First-principles data

r²SCAN gives LiInS2 [Pna21] an elastic constant (C11) of 68.1 GPa, an elastic constant (C12) of 30.8 GPa, an elastic constant (C13) of 24.6 GPa, an elastic constant (C22) of 58.2 GPa, an elastic constant (C23) of 23.9 GPa and an elastic constant (C33) of 73.2 GPa.